crystal; symmetry; system; experiment; theory; result
Co3Ni; P63/mmc; transition: Curie; -; PBE force theorem; "Curie-Weiss temperature by the force theorem 1676 K; magnon bandwidth by the force theorem 624 meV; spin-wave stiffness by the force theorem 790 meV Å²"
calcium ferrate(IV); Pnma; transition: Curie; -; PBE force theorem; "Curie-Weiss temperature by the force theorem 698 K; magnon bandwidth by the force theorem 245 meV"
CoAlBO4; I-4; transition: Néel; -; PBE force theorem; "Curie-Weiss temperature by the force theorem -45 K; magnon bandwidth by the force theorem 9 meV; magnon speed by the force theorem 4.0 km/s"
Fe3Co4Ga; Im-3m; transition: Curie; -; PBE force theorem; "Curie-Weiss temperature by the force theorem 1558 K; magnon bandwidth by the force theorem 916 meV; spin-wave stiffness by the force theorem 442 meV Å²"
LiFe6Ge6; P6/mmm; transition: Néel; -; PBE force theorem; "Curie-Weiss temperature by the force theorem 738 K; magnon bandwidth by the force theorem 454 meV; magnon speed by the force theorem 30.0 km/s"
CrTiO3; R3c; transition: Curie; -; PBE force theorem; "Curie-Weiss temperature by the force theorem 560 K; magnon bandwidth by the force theorem 212 meV; spin-wave stiffness by the force theorem 492 meV Å²"
manganese(III) fluoride; C2/c; transition: Curie; Curie-Weiss temperature 8 K (Curie-Weiss fit 90 to 290 K, magnetic susceptibility); PBE force theorem; "Curie-Weiss temperature by the force theorem 167 K; magnon bandwidth by the force theorem 52 meV; spin-wave stiffness by the force theorem 14 meV Å²"
chromium niobate; I41md; transition: Néel; -; PBE force theorem; Curie-Weiss temperature by the force theorem -41 K
CoTeSe; Pmn21; transition: Curie; -; PBE force theorem; "Curie-Weiss temperature by the force theorem 232 K; magnon bandwidth by the force theorem 212 meV; spin-wave stiffness by the force theorem 471 meV Å²"
La2Co17; R-3m; transition: Curie; -; PBE force theorem; "Curie-Weiss temperature by the force theorem 1500 K; magnon bandwidth by the force theorem 675 meV; spin-wave stiffness by the force theorem 688 meV Å²"
K2Be2MnS4; C2/c; transition: Néel; -; PBE force theorem; "Curie-Weiss temperature by the force theorem -1553 K; magnon bandwidth by the force theorem 185 meV; magnon speed by the force theorem 75.9 km/s"
Fe8C; I4/mmm; transition: Curie; -; PBE force theorem; "Curie-Weiss temperature by the force theorem 1745 K; magnon bandwidth by the force theorem 728 meV; spin-wave stiffness by the force theorem 401 meV Å²"